Simulation summary

1. orthorhombic YCoAl2 [No. 63]: PBEsol+DMFT γ_el 9.140 mJ/(mol K²)
2. hexagonal Ti2Se [No. 194]: PBEsol+DMFT γ_el 5.190 mJ/(mol K²)
3. NbAu [P4/mmm]: PBEsol+DMFT γ_el 4.848 mJ/(mol K²)
4. tetragonal Fe2Co2Al3Si [No. 123], -1% uniaxial deformation along [001]: PBEsol+DMFT γ_el 31.880 mJ/(mol K²)
5. orthorhombic ScCoB2 [No. 38]: PBEsol+DMFT γ_el 6.892 mJ/(mol K²)
6. CoOs3Ga [Cm]: PBEsol+DMFT γ_el 14.285 mJ/(mol K²)
7. tetragonal Sc3RhCo2(1 0 1) [No. 123], 8.9 Å slab: PBEsol+DMFT γ_el 21.432 mJ/(mol K²)
8. tetragonal NbPt [No. 129], cell parameters taken from WPt: PBEsol+DMFT γ_el 3.044 mJ/(mol K²)
9. Zr2VFe3 [R-3m]: PBEsol+DMFT γ_el 51.264 mJ/(mol K²)
10. orthorhombic MoPt [No. 51]: PBEsol+DMFT γ_el 4.222 mJ/(mol K²)
11. Mg2Sc2Nb [I4/mmm]: PBEsol+DMFT γ_el 13.155 mJ/(mol K²)
12. hexagonal Hf6RhSn2 [No. 189]: PBEsol+DMFT γ_el 15.831 mJ/(mol K²)
13. Fe4GaAl5 [P4/mmm], (110) surface, 4.1 Å film: PBEsol+DMFT γ_el 157.5 mJ/(mol K²)
14. orthorhombic La4CoBi2 [No. 65]: PBEsol+DMFT γ_el 13.321 mJ/(mol K²)
15. NiSnSb [Pmn21]: PBEsol+DMFT γ_el 2.508 mJ/(mol K²)
16. monoclinic Ta2MnFe7Cd2 [No. 6]: PBEsol+DMFT γ_el 136.7 mJ/(mol K²)
17. tetragonal Ba2CoAuN [No. 123], at 4.5 GPa: PBEsol+DMFT γ_el 10.055 mJ/(mol K²)
18. cubic Nb15In [No. 221], strained +4.5% in shear between [001] and [110]: PBEsol+DMFT γ_el 48.80 mJ/(mol K²)
19. orthorhombic TaZr2TiN4 [No. 65]: PBEsol+DMFT γ_el 8.544 mJ/(mol K²)
20. LaZrCo2Si2 [P-3m1]: PBEsol+DMFT γ_el 15.348 mJ/(mol K²)
21. Fe3C [P6322], -2.25% biaxial strain in the (0001) plane, other dimensions held: PBEsol+DMFT γ_el 36.184 mJ/(mol K²); vs experiment: unstrained Fe3C (Pnma): Sommerfeld coefficient 6.24 mJ/(mol K²)
22. tetragonal PtNiSi [No. 129]: PBEsol+DMFT γ_el 0.780 mJ/(mol K²)
23. Y3AgPd2Si2Ge [Amm2]: PBEsol+DMFT γ_el 13.176 mJ/(mol K²)
24. Pd3CuAgSb [Pm]: PBEsol+DMFT γ_el 5.130 mJ/(mol K²)